With r2SCAN meta-GGA, we obtain for FeNi3Be4 [P4/mmm] a crystal density of 6.27 g cm⁻³, a cohesive energy (E_coh) of 4.60 eV/atom and a total DOS at the Fermi energy of 0.307 per eV per atom.

Calculations on CdHgY2 [P4/mmm] with GGA-PBEsol yield a crystal density of 8.207 g cm⁻³, a ⟨dNN⟩ of 3.183 angstrom, an average distance d_avg from Cd to the 8 nearest atoms of 3.183 angstrom and an average distance d_avg from Hg to the 8 nearest atoms of 3.183 angstrom.

Calculations on CrMn3S5Zn [C2] with r2SCAN meta-GGA yield a crystal density of 3.54 g cm⁻³, a formation energy ΔEcp relative to the most competing phases of 81 meV atom⁻¹ and a cohesive energy (E_coh) of 3.92 eV/atom.

With GGA-PBEsol, we obtain for AsBaLi [P63/mmc] a crystal density of 4.605 g cm⁻³, a ⟨dNN⟩ of 2.908 angstrom, a lattice constant a of 4.592 angstrom, a c of 8.657 angstrom and a mean distance between the arsenic site and the 3 closest atoms of 2.651 angstrom.

Calculations on Eu3Sn [Pm-3m] with r2SCAN meta-GGA yield a crystal density of 7.44 g cm⁻³, a formation energy ΔEcp relative to the most competing phases of 23 meV atom⁻¹, a cohesive energy (E_coh) of 2.98 eV/atom and a total DOS at the Fermi energy of 0.60 per eV per atom.

Calculations on AlF6LiNa2 [R3] with r2SCAN+rVV10 yield a crystal density of 2.93 g cm⁻³, a formation energy ΔEcp relative to the most competing phases of 33 meV atom⁻¹ and a cohesive energy (E_coh) of 4.73 eV/atom.

Calculations on MoPSi [C2/m] with r2SCAN meta-GGA yield a crystal density of 5.67 g cm⁻³, a formation energy ΔEcp relative to the most competing phases of 161 meV atom⁻¹, a cohesive energy (E_coh) of 4.91 eV/atom and a total DOS at the Fermi energy of 0.20 per eV per atom.

Calculations on holmium monohydride (HoH) [P42/mmc] with r2SCAN meta-GGA yield a crystal density of 8.30 g cm⁻³ and a total DOS at the Fermi energy of 0.56 per eV per atom.

Calculations on Li5Ca9(BO3)7F2 [P1] with r2SCAN meta-GGA yield a crystal density of 2.76 g cm⁻³, a formation energy ΔEcp relative to the most competing phases of 5 meV atom⁻¹ and a cohesive energy (E_coh) of 6.02 eV/atom.

With r2SCAN meta-GGA, we obtain for Pb6UY [P4/mmm] a crystal density of 11.32 g cm⁻³, a formation energy ΔEcp relative to the most competing phases of 7 meV atom⁻¹, a cohesive energy (E_coh) of 3.56 eV/atom and a total DOS at the Fermi energy of 0.64 per eV per atom.

Calculations on I4PbSn [P2/m] with vdW-DF-cx yield a crystal density of 5.66 g cm⁻³ and a formation energy ΔEcp relative to the most competing phases of 0 meV atom⁻¹.

Calculations on K2P3 [Fmmm] with r2SCAN meta-GGA yield a crystal density of 1.98 g cm⁻³, a formation energy ΔEcp relative to the most competing phases of -36 meV atom⁻¹ and a cohesive energy (E_coh) of 2.94 eV/atom.

Calculations on NTiZr [Cmmm] with r2SCAN meta-GGA yield a crystal density of 5.98 g cm⁻³, a formation energy ΔEcp relative to the most competing phases of 34 meV atom⁻¹, a cohesive energy (E_coh) of 6.44 eV/atom and a total DOS at the Fermi energy of 0.49 per eV per atom.

With r2SCAN meta-GGA, we obtain for CaP2Rh2 [I4/mmm] a crystal density of 6.57 g cm⁻³, a formation energy ΔEcp relative to the most competing phases of 33 meV atom⁻¹ and a total DOS at the Fermi energy of 0.62 per eV per atom.

With r2SCAN meta-GGA, we obtain for AlBa2MoO6 [Fm-3m] a crystal density of 6.58 g cm⁻³, a cohesive energy (E_coh) of 5.92 eV/atom and a total DOS at the Fermi energy of 0.39 per eV per atom.

Calculations on fcc aluminum (+0.5% uniaxial strain parallel to [110]) with GGA-PBEsol yield a crystal density of 2.761 g cm⁻³, a ⟨dNN⟩ of 2.835 angstrom, a distance from aluminum to the closest atom in its first coordination shell of 2.835 angstrom, a longest Al bond length in the first coordination shell of 2.853 angstrom and a strain averaged over the two transverse directions of -0.090 %. When unstrained Al (Fm-3m) is measured, the density is 2.7 g/cm³ (cast).

Calculations on CuIrPtRu [P3m1] with GGA-PBEsol yield a crystal density of 16.77 g cm⁻³, a ⟨dNN⟩ of 2.618 angstrom, a lattice constant a of 2.696 angstrom, a c of 8.684 angstrom and a mean distance between the platinum site and the 12 closest atoms of 2.714 angstrom.

Calculations on Al4GaO20Sb5 [Cmmm] with r2SCAN meta-GGA yield a crystal density of 5.94 g cm⁻³, a formation energy ΔEcp relative to the most competing phases of 9 meV atom⁻¹ and a cohesive energy (E_coh) of 5.09 eV/atom.

Calculations on Fe8Ge3O16 [P1] with r2SCAN+U yield a crystal density of 5.23 g cm⁻³ and a formation energy ΔEcp relative to the most competing phases of 38 meV atom⁻¹.

Calculations on In3Li2 [P4/m] with GGA-PBEsol yield a crystal density of 5.76 g cm⁻³ and a total DOS at the Fermi energy of 0.33 per eV per atom.

Calculations on Cl6LiMoV [Fdd2] with GGA-PBE yield a crystal density of 3.04 g cm⁻³, a formation energy ΔEcp relative to the most competing phases of 132 meV atom⁻¹ and a cohesive energy (E_coh) of 3.63 eV/atom.

Calculations on BSi2Ta3Ti3 [P-62m] (spin-restricted) with r2SCAN meta-GGA yield a crystal density of 9.22 g cm⁻³, a cohesive energy (E_coh) of 6.54 eV/atom and a total DOS at the Fermi energy of 0.67 per eV per atom.

Calculations on Au2Ca3Mg2Te2 [R-3m] with r2SCAN+rVV10 yield a crystal density of 5.46 g cm⁻³, a formation energy ΔEcp relative to the most competing phases of 113 meV atom⁻¹, a cohesive energy (E_coh) of 3.64 eV/atom and a total DOS at the Fermi energy of 0.13 per eV per atom.

Calculations on AlClLa [P-3m1] with r2SCAN+rVV10 yield a crystal density of 3.97 g cm⁻³, a formation energy ΔEcp relative to the most competing phases of 54 meV atom⁻¹, a cohesive energy (E_coh) of 4.63 eV/atom and a total DOS at the Fermi energy of 0.41 per eV per atom.

Calculations on Mn4Na3O8 [C2/m] with r2SCAN meta-GGA yield a crystal density of 4.28 g cm⁻³ and a cohesive energy (E_coh) of 4.61 eV/atom.

With r2SCAN meta-GGA, we obtain for SiU2 [Cmcm] a crystal density of 14.04 g cm⁻³, a cohesive energy (E_coh) of 5.45 eV/atom and a total DOS at the Fermi energy of 1.63 per eV per atom.

With r2SCAN+rVV10, we obtain for K2CuGaP2 [Pmma] a crystal density of 3.26 g cm⁻³, a formation energy ΔEcp relative to the most competing phases of 7 meV atom⁻¹ and a cohesive energy (E_coh) of 3.18 eV/atom.

With r2SCAN meta-GGA, we obtain for Ga2IrLa [Cmcm] (spin-restricted) a crystal density of 9.58 g cm⁻³, a cohesive energy (E_coh) of 4.97 eV/atom and a total DOS at the Fermi energy of 0.68 per eV per atom.

Calculations on ferric arsenate (FeAsO4) [P21/c] with r2SCAN+U yield a crystal density of 3.60 g cm⁻³ and a formation energy ΔEcp relative to the most competing phases of 27 meV atom⁻¹. Experiment gives FeAsO4 (monoclinic, P21/c) a density of 4.32 g/cm³ (single crystal, specific gravity).

With r2SCAN meta-GGA, we obtain for NZr2 [P42/mnm] a crystal density of 6.74 g cm⁻³, a formation energy ΔEcp relative to the most competing phases of -34 meV atom⁻¹, a cohesive energy (E_coh) of 6.77 eV/atom and a total DOS at the Fermi energy of 0.43 per eV per atom.

With r2SCAN+U, we obtain for LiGdW2O8 [P-1] a crystal density of 7.06 g cm⁻³ and a formation energy ΔEcp relative to the most competing phases of 11 meV atom⁻¹.

Calculations on P4S5I2 [P1] with r2SCAN meta-GGA yield a crystal density of 2.41 g cm⁻³, a formation energy ΔEcp relative to the most competing phases of 86 meV atom⁻¹ and a cohesive energy (E_coh) of 2.91 eV/atom.